{"formula": "monoclinic CaBeC₂O₆", "sg": "C2/c, No. 15", "xc": "G₀W₀@r2SCAN, before the exciton", "theoretical G0W0 band gap without excitonic effects [eV]": 8.94}